Computed values

Compound	Space group	Theory	Energy above hull (E$_{hull}$) [meV per atom]	Atomization energy per atom [eV atom⁻¹]	Density ρ [g cm⁻³]	DFT+SOC formation energy [eV atom⁻¹]
monoclinic K$_{3}$AcP$_{2}$O$_{8}$	P2$_{1}$/m	r²SCAN	0.0	5.37	4.21	-2.830